First-principles data

Mg3CdZn3O7 [Cm], point defect O_i[0], 28-atom simulation cell; r²SCAN; largest atomic shift in the host crystal: 0.795 Å
Zr3Ta5C8 [Cm], point defect O_i[0], 48-atom simulation cell; r²SCAN; largest atomic shift in the host crystal: 0.272 Å
VTaO4 [C2/m], point defect F_i[0], 36-atom simulation cell; HSE06; largest atomic shift in the host crystal: 0.636 Å